DFT results

Formula, Space group, System, Functional, Result
In6NP4As, P3m1, at 1 GPa, GFN1-xTB (tight binding), softest optical mode frequency at q = 0 (negative if unstable) 11.92 1/cm
Co4AgRu5, P4/mmm, -, PBEsol, N(E) within ~0.2 eV of EF 1.299 states/eV per atom; spin polarization ratio near the Fermi energy 1.22 %; VRH shear modulus G 131.1 GPa; Young's modulus E in the Hill approximation 337.7 GPa; C11 458.9 GPa; C12 143.2 GPa
HfSeS, P21/m, -, r²SCAN+rVV10, effective hole mass for density of states calculations 1.5 m0; valence band effective density of states Nv at 300 K 4.5e+19 cm⁻³; energy offset between the first and second valence bands 0.00 eV
Pr-Ag-Ga-Al compound PrAgGa2Al, "I-4m2, tetragonal", -, PBEsol, enthalpy of formation -0.5 eV atom⁻¹